Computed values

According to r²SCAN+U, CoZnSrF6 (space group P-31c) has a 50 K vibrational entropy of 22.5 J/(mol K), a 100 K vibrational entropy of 72.0 J/(mol K), a 200 K vibrational entropy of 169.2 J/(mol K), a 298 K vibrational entropy of 243.0 J/(mol K), a 600 K vibrational entropy of 388.8 J/(mol K) and a 1000 K vibrational entropy of 501.3 J/(mol K).